DFT results

r²SCAN predicts that As₄Cu₂Hf₃Pd₂ (space group Pm) has an energy above the hull (EAH) of 73 meV per atom, an atomization energy per atom of 4.91 eV/atom, a DOS at E_F of 0.37 per eV per atom, a bare Sommerfeld coefficient of 9.5 mJ/(mol K²), a calculated density of 10.18 g/cm3 and a heat of formation with spin-orbit effects included of -0.672 eV/atom.
a learned potential, harmonic, at constant volume, on a structure that the potential relaxed and DFT didn't predicts that CsLi3TiS4 (space group R3m) has a constant-volume heat capacity C_V at 298 K (MLIP, harmonic approximation) of 199.8 J/(mol K).
r²SCAN gives AsTeZr₂ (space group P6₃/mmc) an energy above the hull (EAH) of 0.0 meV per atom, an atomization energy per atom of 5.32 eV/atom, a DOS at E_F of 0.42 per eV per atom, a bare Sommerfeld coefficient of 3.92 mJ/(mol K²), a calculated density of 7.03 g/cm3 and a heat of formation with spin-orbit effects included of -1.189 eV/atom.
PBEsol+DMFT predicts that a two-dimensional crystal of AsCo₂Te₂ has an electronic heat capacity coefficient of 9.435 mJ/(mol K²).
r²SCAN predicts that MgRuGa2 (space group Cmcm) has an energy above the hull (EAH) of 72 meV per atom, an atomization energy per atom of 3.72 eV/atom, a DOS at E_F of 0.28 per eV per atom, a bare Sommerfeld coefficient of 2.64 mJ/(mol K²) and a calculated density of 6.81 g/cm3.
r²SCAN gives YSc2In (space group I-4m2) an energy above the hull (EAH) of 79 meV per atom, an atomization energy per atom of 3.94 eV/atom, a DOS at E_F of 0.47 per eV per atom, a bare Sommerfeld coefficient of 4.48 mJ/(mol K²) and a calculated density of 4.84 g/cm3.
r²SCAN gives B₂Br₃C₃Ce₆ (space group P2/m) an atomization energy per atom of 5.55 eV/atom, a DOS at E_F of 0.46 per eV per atom, a bare Sommerfeld coefficient of 15.1 mJ/(mol K²) and a calculated density of 6.14 g/cm3.
r²SCAN predicts that Sm(HCO2)3 (space group R3m) has a C_v(50 K) of 31 J/(mol K), a C_v(100 K) of 90 J/(mol K), a C_v(200 K) of 147 J/(mol K), a C_v(298 K) of 174 J/(mol K), a C_v(600 K) of 234 J/(mol K) and a C_v(1000 K) of 274 J/(mol K).
r²SCAN predicts that La2Cu2Ag (space group Cmmm) has an energy above the hull (EAH) of 3 meV per atom, an atomization energy per atom of 3.92 eV/atom, a DOS at E_F of 0.66 per eV per atom, a bare Sommerfeld coefficient of 7.75 mJ/(mol K²) and a calculated density of 7.32 g/cm3.
r²SCAN gives Fe₅Ge (space group P-3m1) an energy above the hull (EAH) of 7 meV per atom, an atomization energy per atom of 4.59 eV/atom, a DOS at E_F of 0.59 per eV per atom, a bare Sommerfeld coefficient of 8.34 mJ/(mol K²) and a calculated density of 8.14 g/cm3.
r²SCAN predicts that MgO₅Sn₂ (space group Cmcm) has a 50 K vibrational entropy of 7.2 J/(mol K), a 100 K vibrational entropy of 31.2 J/(mol K), a 200 K vibrational entropy of 91.2 J/(mol K), a 298 K vibrational entropy of 144.0 J/(mol K), a 600 K vibrational entropy of 262.4 J/(mol K) and a 1000 K vibrational entropy of 359.2 J/(mol K).
PBEsol+DMFT gives Co₂GaIr₂MgTi₂ (space group P-4m2) an electronic heat capacity coefficient of 28.560 mJ/(mol K²).
PBEsol+DMFT predicts that P₂ScTi (space group R-3m) has an electronic heat capacity coefficient of 5.848 mJ/(mol K²).
r²SCAN gives GaSc₂Zn₁₆ (space group R3m) an energy above the hull (EAH) of 7 meV per atom, an atomization energy per atom of 2.02 eV/atom, a DOS at E_F of 0.19 per eV per atom, a bare Sommerfeld coefficient of 8.7 mJ/(mol K²) and a calculated density of 7.03 g/cm3.
r²SCAN predicts that Zr2Sb (space group P-62m) has an energy above the hull (EAH) of 45 meV per atom, an atomization energy per atom of 5.34 eV/atom, a DOS at E_F of 1.01 per eV per atom, a bare Sommerfeld coefficient of 7.14 mJ/(mol K²), a calculated density of 7.38 g/cm3 and a heat of formation with spin-orbit effects included of -0.700 eV/atom.
PBEsol+DMFT predicts that Co₂GeLaN (space group Cmcm) has an electronic heat capacity coefficient of 25.500 mJ/(mol K²).
PBEsol+DMFT predicts that RhSbV (space group F-43m) (under an applied pressure of 5 GPa) has an electronic heat capacity coefficient of 25.980 mJ/(mol K²).
r2SCAN+rVV10 predicts that F₄O₂Zn₂ (space group C2/m) has a 50 K vibrational entropy of 36.0 J/(mol K), a 100 K vibrational entropy of 86.4 J/(mol K), a 200 K vibrational entropy of 172.8 J/(mol K), a 298 K vibrational entropy of 236.8 J/(mol K), a 600 K vibrational entropy of 362.4 J/(mol K) and a 1000 K vibrational entropy of 460.8 J/(mol K).
PET-MAD, anharmonic (SCPH), at 300 K, on a structure that the potential relaxed and DFT didn't gives Sc3Ni5Cu7Cd3 (space group P63mc) (temperature: 300) a mean atomic volume at room temperature by SCPH with a machine-learned force field (MLFF) of 13.93 Å^3/atom and a SCPH vibrational entropy S_vib at room temperature (MLIP) of 594 J/(mol K).
r²SCAN gives Ca₃NiZn₃ (space group C2/m) an energy above the hull (EAH) of 11 meV per atom, an atomization energy per atom of 2.43 eV/atom, a DOS at E_F of 0.60 per eV per atom, a bare Sommerfeld coefficient of 9.94 mJ/(mol K²) and a calculated density of 3.89 g/cm3.
r²SCAN gives Mg₃NY₃ (space group Fd-3m) an energy above the hull (EAH) of 61 meV per atom, an atomization energy per atom of 3.76 eV/atom, a DOS at E_F of 0.49 per eV per atom, a bare Sommerfeld coefficient of 8.12 mJ/(mol K²) and a calculated density of 3.73 g/cm3.
r²SCAN gives Co₂P₂Sc (space group I4/mmm) an energy above the hull (EAH) of 9 meV per atom, an atomization energy per atom of 5.03 eV/atom, a DOS at E_F of 0.33 per eV per atom, a bare Sommerfeld coefficient of 3.85 mJ/(mol K²) and a calculated density of 5.89 g/cm3.
PBEsol+DMFT predicts that Nb₂S₄Te₂W (space group P3m1) has an electronic heat capacity coefficient of 20.205 mJ/(mol K²).
PBEsol+DMFT predicts that the (1 1 0) CoCrV₂ surface (space group P4/mmm) (4.1 Å slab) has an electronic heat capacity coefficient of 25.712 mJ/(mol K²).